Calculated properties

Formula	Symmetry	Method	Volume [Å³ per atom]
Sc2Cu2P3	C2/m	DFT-r2SCAN	15.9
Si$_2$C$_2$O	No. 166	DFT-r2SCAN	10.1